Q: What does r²SCAN give for NiPt2 [C2/m]?
A: The heat of formation is -0.1 eV per atom.

Task: estimate the r²SCAN result for Ba4Sn3O10 [I4/mmm] (at 600 K).
Answer: third-order anharmonic force in classically sampled thermal configurations as a percent of the harmonic force 22, percent of heat-carrying phonon scattering due to four-phonon processes 15 and percentage contribution of tunneling to thermal conductivity 19